First-principles data

At the DFT-PBEsol level, Al<sub>3</sub>Co<sub>3</sub>Ga in R-3m shows a D(E) averaged from about 0.4 eV below to about 0.4 eV above E<sub>F</sub> of 0.540 states/eV per atom, a spin polarization near the Fermi level of 7.64 % and a highest spin moment of any atom of 0.238 Bohr magnetons.

According to DFT-PBEsol, Ru substituting for Fe in hexagonal FeGe in P6/mmm (1 in 18) has a D(E) averaged from about 0.4 eV below to about 0.4 eV above E<sub>F</sub> of 0.824 states/eV per atom, a spin polarization near the Fermi level of -55.01 %, a net spin magnetisation per cell of 22.22 Bohr magnetons and a highest spin moment of any atom of 1.592 Bohr magnetons.

According to r2SCAN+SOC, Mg<sub>2</sub>PdY in Cmcm has a D(E) averaged from about 0.4 eV below to about 0.4 eV above E<sub>F</sub> of 0.527 states/eV per atom.

At the SOGGA11 level, O<sub>4</sub>PdTc in P2<sub>1</sub>/c (on the lattice of MnPdO4) (remark: doubtful: a missing or small moment may come from starting with too little spin, or none) shows a D(E) averaged from about 0.4 eV below to about 0.4 eV above E<sub>F</sub> of 0.450 states/eV per atom.

According to DFT-HSE06, AgAu<sub>3</sub>Ca<sub>2</sub>In<sub>2</sub> in P-4m2 has a D(E) averaged from about 0.4 eV below to about 0.4 eV above E<sub>F</sub> of 0.327 states/eV per atom and a ΔH<sub>mix</sub> relative to CaAg<sub>2</sub>In (Fm-3m) and CaAu<sub>2</sub>In (Fm-3m) of -4.267 meV per atom.

According to OFR2, C<sub>2</sub>Sc<sub>4</sub>SeSn in P-6m2 has a D(E) averaged from about 0.4 eV below to about 0.4 eV above E<sub>F</sub> of 0.236 states/eV per atom.

At the MVS level, Co<sub>4</sub>Ir<sub>3</sub> in R3m shows a D(E) averaged from about 0.4 eV below to about 0.4 eV above E<sub>F</sub> of 1.014 states/eV per atom, a spin polarization near the Fermi level of -47.48 % and a highest spin moment of any atom of 1.993 Bohr magnetons.

At the GAM level, Ba3SrGa4Si4 in P-6m2 shows a D(E) averaged from about 0.4 eV below to about 0.4 eV above E<sub>F</sub> of 0.492 states/eV per atom and a ΔH<sub>mix</sub> relative to SrGaSi (P-6m2) and BaGaSi (P-6m2) of 6.346 meV per atom.